Simulation summary

Calculations on CoRh₃Zn₂ [P4/mmm] with r2SCAN yield a plasma frequency of 5.39 eV, a r.m.s. Fermi speed of 5.70 ×10⁵ m/s, a figure of merit ρ0λ of 11.4 ×10⁻¹⁶ Ω m², a lowest free-carrier plasma energy of 4.76 eV, a largest principal plasma frequency of 5.67 eV and a ρλ product along the best axis of 9.86 ×10⁻¹⁶ Ω m².
Calculations on BMg₂Rh₂ [Cmmm] with r2SCAN yield a plasma frequency of 4.25 eV, a r.m.s. Fermi speed of 7.06 ×10⁵ m/s, a figure of merit ρ0λ of 20.2 ×10⁻¹⁶ Ω m², a lowest free-carrier plasma energy of 3.29 eV, a largest principal plasma frequency of 5.00 eV and a ρλ product along the best axis of 16.1 ×10⁻¹⁶ Ω m².